DFT results

F1 Fe1 O1 (space group Pmn21, #31)
functional: HSE06
maximum magnitude of the atomic-sphere moment μ(Fe): 3.91 μB
maximum magnitude of the atomic-sphere moment μ(O): 0.12 μB
experimental value: F1 Fe1 O1 (tetragonal, P42/mnm): ordered moment 4.8 μB (for Fe, neutron diffraction)

CsMgPdCl6 (space group C2)
functional: HSE06
maximum magnitude of the atomic-sphere moment μ(Pd): 0.55 μB
maximum magnitude of the atomic-sphere moment μ(Cl): 0.14 μB

Am1 O5 Si1 Ti1 (space group Cc, #9)
functional: HSE06
maximum magnitude of the atomic-sphere moment μ(Am): 5.53 μB
maximum magnitude of the atomic-sphere moment μ(Ti): 0.58 μB

Ce2S5 (space group P42/nmc)
functional: HSE06
maximum magnitude of the atomic-sphere moment μ(Ce): 0.83 μB

Cu2 F8 Na1 Pr1 (space group I422, #97)
functional: HSE06
remark: 4f moments left out
maximum magnitude of the atomic-sphere moment μ(Cu): 0.81 μB

Br5 Cu2 Pt1 (space group P1, #1)
functional: HSE06
maximum magnitude of the atomic-sphere moment μ(Pt): 0.30 μB

Cd1 Ce3 K3 S8 (space group C2/m, #12)
functional: HSE06
maximum magnitude of the atomic-sphere moment μ(Ce): 0.98 μB

CrSbBr6 (space group C2)
functional: HSE06
maximum magnitude of the atomic-sphere moment μ(Cr): 2.91 μB

MnCrSbF6 (space group C2/c)
functional: HSE06
maximum magnitude of the atomic-sphere moment μ(Mn): 4.24 μB
maximum magnitude of the atomic-sphere moment μ(Cr): 3.07 μB
maximum magnitude of the atomic-sphere moment μ(Sb): 0.19 μB

Cu2MoO4(SeO3) (space group P21/c)
functional: HSE06
maximum magnitude of the atomic-sphere moment μ(Cu): 0.77 μB

Mo1 Nb1 Te4 (space group Pm, #6)
functional: HSE06
maximum magnitude of the atomic-sphere moment μ(Mo): 0.67 μB

K3ReH6 (space group Fm-3m)
functional: HSE06
maximum magnitude of the atomic-sphere moment μ(Re): 0.69 μB